Simulation summary

ClO2F7 (C2) by HSE06 -> calculated band gap 5.24 eV
YNb₄N₃ (R3̄m, rhombohedral) by r²SCAN -> calculated band gap 0.00 eV